Computed values

[HLE16] CaBeAsH [P3m1]: ⟨ε∞⟩ = 8.290, directionally averaged long-wavelength refractive index = 2.879
[r2SCAN] Gd₃O₂₄Y₁₃ [P1, triclinic]: formation energy = -3.8 eV per atom
[r2SCAN] C₃Ce₂Ni₅ [P4/mbm, tetragonal]: net magnetic moment μ = 0.2 Bohr magnetons per atom
[r2SCAN] Ba₂CuO₆W [I4/mmm, tetragonal]: magnitude of e²qQ/h at the Cu site = 85.3 MHz, highest pure quadrupole resonance frequency of copper = 42.7 MHz, main component Vzz of the EFG tensor at W = -16.7 ×10²¹ V/m², quadrupole asymmetry parameter for tungsten = 0.02
[r2SCAN] AlAu₅Ga [Imma, orthorhombic]: imaginary part of the interband dielectric function at 0.5 eV = 146, imaginary part of the interband dielectric function at 0.75 eV = 81, imaginary part of the interband dielectric function at 1 eV = 51, imaginary part of the interband dielectric function at 1.25 eV = 34, imaginary part of the interband dielectric function at 1.5 eV = 25, imaginary part of the interband dielectric function at 2 eV = 12
[r2SCAN] CuFePt₂ [Pmmm, orthorhombic]: colour parameter L* = 83, color coordinate a* = -1, color parameter b* = -1, CIE 1976 a,b chroma = 2
[r2SCAN] Al₂HfSc [P4/mmm, tetragonal]: absolute value of the spin moment μS at the Sc site (SOC included) = 0.38 μB, absolute value of the spin moment μS at the Hf site (SOC included) = 0.41 μB
[r2SCAN] BeO (beryllia) [F4̄3m, cubic] (remark: signs depend on the cell's orientation): electro-optic coefficient r41 = 0.63 pm/V
[vdW-DF3-opt2] Nb₃S₄ [P3̄m1, trigonal], 2D form, 2-layer slab: work function Φ = 5.9 eV
[r²SCAN+rVV10] Cl₆KScZn [P3̄1c, trigonal]: energy above the convex hull = 15 meV atom⁻¹, cohesive energy per atom = 3.74 eV per atom, volumetric mass density = 2.51 g/cc
[HSE06] Zr3AsSe3 [I4132]: theoretical min. direct gap = 0.39 eV, theoretical band gap with SOC = 0.08 eV, theoretical minimum direct band gap with spin-orbit coupling = 0.39 eV
[r2SCAN] Li2PtAl3O6 [P63/mmc]: net magnetic moment μ = 0.0 Bohr magnetons per atom
[r2SCAN] Sc2NiB6 [Pbam]: compression modulus = 209 GPa
[HSE06] H₃Li₄MgN₃ [Imm2, orthorhombic]: theoretical min. direct gap = 4.07 eV, theoretical band gap with SOC = 4.07 eV
[HSE06] WRu3Si4 [R3]: softest optical mode frequency at q = 0 (negative if unstable) = 138.0 cm⁻¹
[rVV10] Sb₂Se₂Te [R3m, rhombohedral], -1% uniaxial deformation along [0001]: softest optical mode frequency at q = 0 (negative if unstable) = 44.84 cm⁻¹
[r²SCAN+rVV10 with HSE06 band edges] Cu2MoS4 [P-42m], Cu vacancy, in the growth that favours it most (remark: further charges may be stable): defect formation energy of the -1 charge state for EF at the valence band edge = 1.90 eV
[r2SCAN] Ir₄Ta₃V [P2/m, monoclinic] (remark: metallic, and in good metals electrons carry most of the heat): bulk modulus divided by modulus of rigidity = 2.38, longitudinal wave velocity = 4.96 km s⁻¹, shear wave velocity = 2.57 km s⁻¹, average sound speed v_avg = 2.88 km s⁻¹, characteristic Debye temperature Θ = 345 K, theoretical minimum κL = 0.91 W/(m·K)
[r²SCAN+U+rVV10] CrSO₄·5H₂O [P1̄, triclinic]: distance between the nearest hydrogen and oxygen atoms = 0.97 angstrom, distance between the nearest sulfur and oxygen atoms = 1.48 angstrom, distance between the nearest chromium and oxygen atoms = 2.02 angstrom
[r²SCAN+rVV10] Ag₄GeTe₄ [Cmcm, orthorhombic]: Fermi-level DOS projected onto Ag 4d orbitals (per eV per Ag atom) = 0.018, Fermi-level DOS projected onto Ge 4s orbitals (per eV per Ge atom) = 0.016, Fermi-level DOS projected onto Ge 4p orbitals (per eV per Ge atom) = 0.009, Fermi-level DOS projected onto Te 5s orbitals (per eV per Te atom) = 0.002, Fermi-level DOS projected onto Te 5p orbitals (per eV per Te atom) = 0.089
[r²SCAN+rVV10] CeRb₂S₄Th [P2/m, monoclinic]: average Bader volume per Rb atom = 27.7 Å3, average Bader volume per Ce atom = 21.5 Å3, average Bader volume per Th atom = 22.3 Å3, average Bader volume per S atom = 33.1 Å3
[r2SCAN] Y3Co8Sn4 [P63mc]: Sn 5p electron count per atom (filled states) = 3.2, occupied Sn 5p band center relative to the Fermi level = -3.28 eV
[r2SCAN] SbSiV₆ [Pm3̄, cubic]: DOS at EF = 1.06 per eV per atom
[GLLB-SC] P₄Pb₂SiSn [I4̄, tetragonal]: directional harmonic mean hole mass ⟨1/mh*⟩⁻¹ = 0.526 m_0